PBE segregation energy in McLean's isotherm run on polycrystalline Ag containing 0.18% Ca (grain size 80 nm, Σ5(310) boundaries) finished: solute concentration in the grain interior = 0.016 at%